DFT results

Task: estimate the r²SCAN+rVV10 result for Zr$_3$SSe$_3$Te$_2$ (P3m1, #156).
Answer: unit cell volume 242.1 Å³ and number of formula units Z 1

Task: estimate the DFT (r2SCAN) result for MgHf5N6 (C2/m).
Answer: unit cell volume (24 atoms) 270.7 Å³

Q: What does PET-OMAD-S (machine-learned potential) give for Zn$_3$AsCl$_3$ (Pm, #6)?
A: The unit cell volume (7 atoms) is 175.4 Å³.

Q: What does PET-OMat-S (machine-learned potential) give for ordered In$_{0.2}$Ga$_{0.6}$Al$_{0.2}$Sb (R3m, #160)?
A: The unit cell volume (hexagonal axes, 30 atoms) is 940.6 Å³.